F4 Mo1 N1 Na1 (Cc, no. 9) was studied in r2SCAN meta-GGA, where its net magnetic moment equals 0.00 μB per formula unit. Ag9 Gd4 Mg3 (Pm-3m, no. 221) was studied in DFT (PBE), where its net magnetic moment equals 15.2 μB per formula unit.